Calculated properties

## half-Heusler MgAgSb
PET-OMAD-S (machine-learned potential) results
unit cell volume (Z = 4): 270.8 Å³
volume per atom: 22.56 Å³

## monoclinic gold thallium iodide (AuTlI₄) (space group P2₁/c)
rev-vdW-DF2 results
unit cell volume (12 atoms): 478.0 Å³
volume per atom: 39.84 Å³

## CdCu2SiS4 (space group Pmn21)
GGA-PBEsol results
unit cell volume: 298.5 Å³
number of atoms in the cell: 16
volume per atom: 18.65 Å³

## trigonal Ge₂MgS₂Te (space group P3m1)
HSE06 results
unit cell volume (6 atoms): 136.0 Å³

## trigonal SiP₂O₆F₂ (space group P3̄)
HSE06+D3 results
unit cell volume (11 atoms): 127.9 Å³

## RbCaZrF7 (space group Cmcm)
r²SCAN results
unit cell volume (Z = 4): 654.4 Å³
volume per atom: 16.36 Å³

## rhombohedral sodium molybdenum oxide (NaMoO₂) (space group R3̄m)
r²SCAN results
unit cell volume (hexagonal axes): 123.3 Å³
number of formula units Z: 3

## VBSbO (space group P4/nmm)
r²SCAN results
unit cell volume (8 atoms): 129.5 Å³

## cubic ZrNb intermetallic (space group Pm3̄m)
MS2 results
unit cell volume: 39.84 Å³
number of atoms in the cell: 2
volume per atom: 19.92 Å³

## rhombohedral manganese nickel silicide (Mn₃NiSi₄) (space group R3)
SevenNet-0 (machine-learned potential) results
unit cell volume (hexagonal axes, Z = 3): 274.4 Å³

## Mg2STe (space group P4/mmm)
MACE-MPA-0 (machine-learned potential) results
unit cell volume: 89.81 Å³
number of formula units Z: 1
volume per atom: 22.45 Å³

## Cu6B2C3O3 (space group Pmm2)
MACE-MPA-0 (machine-learned potential) results
unit cell volume (Z = 1): 148.8 Å³
volume per atom: 10.63 Å³

## cubic TaNi intermetallic (space group Pm3̄m)
HSE06 results
unit cell volume (Z = 1): 28.44 Å³
volume per atom: 14.22 Å³

## TaRuCu2 (space group I4/mmm)
r²SCAN results
unit cell volume: 108.2 Å³
number of atoms in the cell: 8

## trigonal magnesium cadmium sulfide (MgCd₂S₃) (space group P3̄m1)
r2SCAN+D3(BJ) results
unit cell volume (6 atoms): 114.5 Å³
volume per atom: 19.09 Å³

## monoclinic MgCd₃ZnS₃Se₂ (space group Cm)
GGA-PBEsol results
unit cell volume (20 atoms): 487.2 Å³
volume per atom: 24.36 Å³

## orthorhombic lead selenide (PbSe₂) (space group Pnnm)
MACE-MPA-0 (machine-learned potential) results
unit cell volume: 195.0 Å³
number of atoms in the cell: 6

## YbTcSi2O7 (space group C2)
r²SCAN results
unit cell volume (Z = 2): 260.3 Å³
volume per atom: 11.83 Å³

## Cs2Cu2Cd2SeS3 (space group Cm)
PET-OMAD-S (machine-learned potential) results
unit cell volume: 531.9 Å³
number of formula units Z: 2

## rhombohedral InBPSb (space group R3m)
GGA-PBEsol results
unit cell volume (hexagonal axes): 257.7 Å³
number of formula units Z: 3
volume per atom: 21.48 Å³

## monoclinic Zr₈ON₂ (space group C2/m)
r2SCAN+rVV10 results
unit cell volume (22 atoms): 382.8 Å³

## HfF2I2 (space group Cmmm)
SevenNet-l3i5+D3(BJ) (machine-learned potential) results
unit cell volume: 311.2 Å³
number of atoms in the cell: 10
volume per atom: 31.12 Å³

## monoclinic ZnTi₂O₄F₂ (space group C2)
r²SCAN results
unit cell volume: 204.5 Å³
number of formula units Z: 2

## monoclinic Ca₂SnGeS₄ (space group P2/m)
r²SCAN results
unit cell volume (8 atoms): 184.6 Å³
volume per atom: 23.08 Å³

## hcp Ni
ADP (force field) results
unit cell volume: 21.90 Å³
number of atoms in the cell: 2

## WPt (space group Pmma)
HSE06 results
unit cell volume: 60.41 Å³
number of formula units Z: 2

## tetragonal TiCo₂Al₃ intermetallic (space group P4/mmm)
HISS results
unit cell volume: 75.23 Å³
number of formula units Z: 1

## tetragonal Co₂Ag intermetallic (space group I4/mmm)
EAM (force field) results
unit cell volume (6 atoms): 79.97 Å³

## tetragonal V₂Pt₉Zn intermetallic (space group P4/mmm)
r²SCAN results
unit cell volume (12 atoms): 177.0 Å³

## rhombohedral Bi₃SbS₆ (space group R3̄m)
MACE-MPA-0+D3(BJ) (machine-learned potential) results
unit cell volume (hexagonal axes): 1515 Å³
number of formula units Z: 6
volume per atom: 25.26 Å³

## KGaI4 (space group P21/c)
r2SCAN+rVV10 results
unit cell volume (24 atoms): 1003 Å³

## tetragonal ReFe₄ intermetallic (space group I4/mmm)
TM results
unit cell volume (Z = 2): 118.1 Å³